| Compound | Symmetry | Case | Functional | Remark | Result |
|---|---|---|---|---|---|
| Fe2RhPt3 | Cmmm | - | r²SCAN | - | on-site magnetic moment m_Fe 3.41 Bohr magnetons; on-site magnetic moment m_Rh 0.78 Bohr magnetons |
| TiPt₈ (301) | I4/mmm, no. 139 | TiPt₈-terminated, with TiPt₈ beneath | r²SCAN | - | work function 5.41 eV |
| MgInSb | Pnma, no. 62 | - | r2SCAN+rVV10 | - | Vzz(Mg) -0.46 ×10²¹ V/m²; asymmetry parameter η of the Mg EFG tensor 0.80; Mg NQCC (absolute value) 2.21 MHz; position of the highest-frequency peak in the magnesium NQR spectrum 0.604 MHz; Vzz(In) 1.52 ×10²¹ V/m²; asymmetry parameter η of the In EFG tensor 0.33 |
| LiAgPbN2 | P-4m2 | - | LDA | without LO-TO splitting | top zone-centre optical mode 468 1/cm |
| CaPd₂Sn₂ | I4/mmm, no. 139 | - | PBEsol+DMFT | - | maximum dynamically screened moment of a d shell in the paramagnetic state 0.012 Bohr magnetons; largest instantaneous d-shell moment m_inst 0.649 Bohr magnetons; quasiparticle mass renormalization 1.007 |
| M-type LuTaO₄ | C2/c, no. 15 | - | HSE06 | - | calculated smallest direct band-gap energy Eg,dir 5.90 eV; calculated band-gap energy (incl. SOC) 5.74 eV; calculated SOC-corrected minimum direct gap 5.88 eV |
| LaRhTeO₆ | P3̄1c, no. 163 | - | r²SCAN | - | highest phonon frequency ω_max 701 1/cm; average phonon frequency ⟨ω⟩ 371 1/cm; Debye temperature θD from the average phonon frequency 712 K; largest phonon band gap 97 1/cm; zero-point energy (ZPE) 69.1 meV per atom; specific heat capacity at constant volume cV (T = 298 K) 0.361 J/g·K |
| GaSeS | P1, no. 1 | - | r2SCAN+rVV10 | - | shortest Ga–S distance 2.20 Å; closest Se–Se contact distance 2.39 Å |
| Na₃In(PO₄)₂ | C2/m, no. 12 | - | r²SCAN | - | thermal-expansion term (dE_g/dT)_TE at 300 K -0.21 meV/K; implicit (lattice dilation) part of the zero-point bandgap correction -53 meV; implicit (lattice dilation) shift of Eg at 300 K from its static-lattice value -93 meV |
| Cs2CuI3Br | Immm | - | HSE06 | - | maximum absolute local magnetic moment on Cu (atomic-sphere integration) 0.45 Bohr magnetons; maximum absolute local magnetic moment on I (atomic-sphere integration) 0.10 Bohr magnetons |
| NaCeMoO₄ | Imma, no. 74 | - | r2SCAN+U | - | net magnetic moment μ 0.00 μ_B/atom |
| β-Y₅Mg₂₄ | - | - | r²SCAN | - | root-mean-square displacement of Y along one axis at 298 K 0.101 Å; root-mean-square displacement of Mg along one axis at 298 K 0.123 Å |
| amorphous As39Se48Te13 | - | - | r2SCAN+rVV10 | a learned potential made the glass | harmonic specific heat at 100 K 0.215 J/g·K; harmonic specific heat at 150 K 0.252 J/g·K; harmonic specific heat at 200 K 0.270 J/g·K; harmonic specific heat at 250 K 0.279 J/g·K; harmonic specific heat at 300 K 0.285 J/g·K; harmonic specific heat at 400 K 0.290 J/g·K |
| 2D heterostructure Mo₀.₇₅W₀.₂₅Te₂/PtSTe | - | - | r2SCAN+rVV10 with HSE06 band edges | - | conduction band step from PtSTe to Mo₀.₇₅W₀.₂₅Te₂ 0.0184 eV |
| TaCO4 | P21/c | - | r2SCAN+rVV10 | - | net magnetic moment μ 0.00 μ_B/atom |
| a-Sn₀.₃₈Zn₀.₃₃Ga₀.₂₉O₁.₅₂ | - | - | r²SCAN | a learned potential made the glass | dielectric constant κ (static) 14.253 |
| Ni₂Si(100) deposited on Al₄C₃(0001) | - | - | r2SCAN+rVV10 with HSE06 band edges | this method failed a lab check: a barrier's change between two metals on one substrate | Schottky barrier height for electrons 1.05 eV; Schottky barrier height for holes 1.09 eV |
| La₂Co₂Si₂C | C2/m, no. 12 | - | r²SCAN | - | elastic modulus c11 206 GPa; elastic modulus c12 27.0 GPa; elastic modulus c13 43.4 GPa; elastic modulus c22 200 GPa; elastic modulus c23 78.8 GPa; elastic modulus c33 155 GPa |
| CuHg₂GaTe₄ | P4̄2m, no. 111 | - | HSE06 | - | calculated energy gap 0.50 eV |
| HfSiGe2O8 | Cmm2 | - | PET-MAD-S 1.6 (machine-learned potential) | - | lowest Γ-point phonon frequency excluding acoustic modes (imaginary reported as negative) 104.9 1/cm; average lattice thermal conductivity at 300 K 14.00 W/m-K; orientation-averaged phonon thermal conductivity at 300 K for isotopically pure material 14.24 W/m-K |
| Cs2C2O4 | Pbam | - | r2SCAN+rVV10 | - | mass per unit volume 4.06 g/cm^3; signed distance to the hull of all other phases (positive above) 32 meV per atom; E_coh per atom 5.26 eV per atom |
| NbVCo | Imma | - | r²SCAN | - | mean imaginary part of the interband dielectric function from 800 to 2500 nm 53 |
| Hf₂Ru₃Sb₂ | R3m, no. 160 | - | r²SCAN | - | average vibrational frequency of the hafnium atoms 133 1/cm; average vibrational frequency of the ruthenium atoms 183 1/cm; average vibrational frequency of the antimony atoms 157 1/cm |
| Sn₃GeO₈ (001) | Immm, no. 71 | terminated by 2 O, with Sn₃GeO₄ beneath | r²SCAN | - | occupied surface-state level above the bulk VBM 0.36 eV; scalar surface stress ½ Tr f (positive if tensile) 0.9 N/m |
| Na₃PtSb₂ | Immm, no. 71 | - | r2SCAN+rVV10 | - | hyperbolic spectral bandwidth Δ(ħω) 0.58 eV; mean imaginary part of the interband dielectric function from 800 to 2500 nm 3.6 |
| Y5SnTe5 | C2/m | - | r2SCAN+rVV10 | metallic, and in good metals electrons carry most of the heat | ratio of bulk modulus to shear modulus 1.56; longitudinal wave speed cL 4.09 km s⁻¹; speed of sound (transverse waves) 2.41 km s⁻¹; vm 2.67 km s⁻¹; T_Debye 251 K; κL,min 0.50 W/m-K |
| AgLa2Y | I-4m2 | - | PBEsol | without LO-TO splitting | top zone-centre optical mode 121 1/cm |
| La₄Pt₃ | R3̄c, no. 167 | - | r²SCAN | - | mean Bader effective charge QB of La 1.40 e; mean Bader effective charge QB of Pt -1.86 e |
| La₈Ir₃Te₄S | R3̄m, no. 166 | - | r2SCAN+rVV10 | - | formation energy from the elements -1.51 eV per atom |
| C₄H₉Cl₂F₃O₃PSSb | P2₁/c, no. 14 | - | rVV10 | - | formation energy from the elements -0.77 eV per atom |
| Rb₂MgFeH₆ | P3̄m1, no. 164 | - | r²SCAN | - | average vibrational frequency of the rubidium atoms 73 1/cm; average vibrational frequency of the magnesium atoms 281 1/cm; average vibrational frequency of the iron atoms 238 1/cm; average vibrational frequency of the hydrogen atoms 1029 1/cm |
| Li₄UO₅ | I4/m, no. 87 | mobile electrons | HSE06+SOC | The electrons are so heavy that they may hop rather than move in bands, which the calculation assumes | thermoelectric power at 300 K and a carrier density of 1e+18 cm⁻³ -834 uV/K; thermoelectric power at 300 K and a carrier density of 1e+19 cm⁻³ -635 uV/K; thermoelectric power at 300 K and a carrier density of 1e+20 cm⁻³ -437 uV/K; thermoelectric power at 300 K and a carrier density of 1e+21 cm⁻³ -235 uV/K |